DFT results

Q: What does r2SCAN+rVV10 give for the gallium hafnium fluoride GaHfF$_{7}$ [P-1]?
A: The volume is 12 Å³/atom.